Computed values

Sn2Te5 in R-3m
functional: vdW-DF-cx
total magnetic moment: 0.00 μB per formula unit

AgCo2O4 in Fd-3m
functional: r²SCAN
total magnetic moment: 1.00 μB per formula unit

NaTl3Se4 in P4/mcc
functional: r²SCAN
total magnetic moment: 0.00 μB per formula unit

TiMoB4 in P6/mmm
functional: r²SCAN
total magnetic moment: 0.00 μB per formula unit

defect chalcopyrite HgGa2Se4 in I-4
functional: optB86b-vdW
total magnetic moment: 0.00 μB per formula unit

K6MgAu8 in Immm
functional: r2SCAN+rVV10
total magnetic moment: 0.00 μB per formula unit

CaAl3 in Pm-3m
functional: r²SCAN
total magnetic moment: 0.00 μB per formula unit

tetragonal FeTe in P4/nmm
functional: revPBE+D3
total magnetic moment: 2.0 μB per formula unit

PbICl in C2/m
functional: r2SCAN+rVV10
total magnetic moment: 0.00 μB per formula unit

RbLuHf2O6 in P21/m
functional: r2SCAN+rVV10
total magnetic moment: 0.00 μB per formula unit

V2SSe2Te in P3m1
functional: r2SCAN+SOC
remark: another spin order may be lower
total magnetic moment: 2.44 μB per formula unit

Fe5Co6Si in Immm
functional: GGA-PBEsol
total magnetic moment: 22.54 μB per formula unit